{"formula": "Eu2FeN3", "sg": "P-1", "xc": "r2SCAN", "energy above hull [meV/atom]": 0.0, "cohesive energy [eV/atom]": 4.78, "states at Fermi level [per eV per atom]": 0.62, "unenhanced Sommerfeld coefficient [mJ/(mol K²)]": 8.82, "density [g/cm³]": 7.91}
{"formula": "Y12Co6Ag", "sg": "#204", "xc": "r2SCAN", "energy above hull [meV/atom]": 32, "cohesive energy [eV/atom]": 4.32, "states at Fermi level [per eV per atom]": 0.84, "unenhanced Sommerfeld coefficient [mJ/(mol K²)]": 37.4, "density [g/cm³]": 5.56}
{"formula": "Ca3Co2Ga3", "sg": "#12", "xc": "r2SCAN", "energy above hull [meV/atom]": 131, "cohesive energy [eV/atom]": 3.30, "states at Fermi level [per eV per atom]": 0.44, "unenhanced Sommerfeld coefficient [mJ/(mol K²)]": 8.40, "density [g/cm³]": 4.37}
{"formula": "SrNiSb", "sg": "#187", "xc": "r2SCAN+rVV10", "energy above hull [meV/atom]": 73, "cohesive energy [eV/atom]": 3.93, "states at Fermi level [per eV per atom]": 0.66, "unenhanced Sommerfeld coefficient [mJ/(mol K²)]": 4.68, "density [g/cm³]": 5.95, "formation energy with spin-orbit coupling [eV/atom]": -0.716}
{"formula": "Mg2AlSn", "sg": "#11", "xc": "r2SCAN", "energy above hull [meV/atom]": 185, "cohesive energy [eV/atom]": 2.58, "states at Fermi level [per eV per atom]": 0.23, "unenhanced Sommerfeld coefficient [mJ/(mol K²)]": 2.16, "density [g/cm³]": 3.47, "formation energy with spin-orbit coupling [eV/atom]": -0.011}
{"formula": "Ta3WRu2", "sg": "#123", "xc": "r2SCAN", "energy above hull [meV/atom]": 27, "cohesive energy [eV/atom]": 7.74, "states at Fermi level [per eV per atom]": 0.54, "unenhanced Sommerfeld coefficient [mJ/(mol K²)]": 7.68, "density [g/cm³]": 15.96, "formation energy with spin-orbit coupling [eV/atom]": -0.340}
{"formula": "Sc5AuSb2", "sg": "#55", "xc": "r2SCAN", "energy above hull [meV/atom]": 71, "cohesive energy [eV/atom]": 4.41, "states at Fermi level [per eV per atom]": 0.73, "unenhanced Sommerfeld coefficient [mJ/(mol K²)]": 13.68, "density [g/cm³]": 6.03, "formation energy with spin-orbit coupling [eV/atom]": -0.844}
{"formula": "CuNb2Se4", "sg": "#156", "xc": "r2SCAN+rVV10", "energy above hull [meV/atom]": 34, "cohesive energy [eV/atom]": 4.92, "states at Fermi level [per eV per atom]": 0.42, "unenhanced Sommerfeld coefficient [mJ/(mol K²)]": 6.93, "density [g/cm³]": 6.61}
{"formula": "TiMnAl", "sg": "#38", "xc": "r2SCAN", "energy above hull [meV/atom]": 56, "cohesive energy [eV/atom]": 4.14, "states at Fermi level [per eV per atom]": 0.69, "unenhanced Sommerfeld coefficient [mJ/(mol K²)]": 4.86, "density [g/cm³]": 4.73}
{"formula": "V5W7", "sg": "C2/m", "xc": "r2SCAN", "energy above hull [meV/atom]": 12, "cohesive energy [eV/atom]": 6.67, "states at Fermi level [per eV per atom]": 0.60, "unenhanced Sommerfeld coefficient [mJ/(mol K²)]": 17.0, "density [g/cm³]": 14.46, "formation energy with spin-orbit coupling [eV/atom]": -0.068}
{"formula": "MnCrO4", "sg": "#13", "xc": "r2SCAN+U", "energy above hull [meV/atom]": 46, "states at Fermi level [per eV per atom]": 0.10, "unenhanced Sommerfeld coefficient [mJ/(mol K²)]": 1.32, "density [g/cm³]": 5.10}
{"formula": "ScCu8Ga3", "sg": "P3m1", "xc": "r2SCAN", "energy above hull [meV/atom]": 104, "cohesive energy [eV/atom]": 3.75, "states at Fermi level [per eV per atom]": 0.23, "unenhanced Sommerfeld coefficient [mJ/(mol K²)]": 6.5, "density [g/cm³]": 7.90}
{"formula": "TiMn3Pt12", "sg": "#123", "xc": "r2SCAN", "energy above hull [meV/atom]": 3, "cohesive energy [eV/atom]": 5.79, "states at Fermi level [per eV per atom]": 0.72, "unenhanced Sommerfeld coefficient [mJ/(mol K²)]": 27.2, "density [g/cm³]": 17.7, "formation energy with spin-orbit coupling [eV/atom]": -0.607}
{"formula": "Mg6RhIr2", "sg": "P-3m1", "xc": "r2SCAN", "energy above hull [meV/atom]": 22, "cohesive energy [eV/atom]": 3.69, "states at Fermi level [per eV per atom]": 0.31, "unenhanced Sommerfeld coefficient [mJ/(mol K²)]": 6.66, "density [g/cm³]": 7.15, "formation energy with spin-orbit coupling [eV/atom]": -0.352}
{"formula": "Nb2Rh9Cu", "sg": "P4/mmm", "xc": "r2SCAN", "energy above hull [meV/atom]": 25, "cohesive energy [eV/atom]": 5.84, "states at Fermi level [per eV per atom]": 0.86, "unenhanced Sommerfeld coefficient [mJ/(mol K²)]": 24.2, "density [g/cm³]": 11.53}
{"formula": "Pd2CuAl", "sg": "#225", "xc": "r2SCAN", "energy above hull [meV/atom]": 13, "cohesive energy [eV/atom]": 4.55, "states at Fermi level [per eV per atom]": 0.39, "unenhanced Sommerfeld coefficient [mJ/(mol K²)]": 3.68, "density [g/cm³]": 9.28}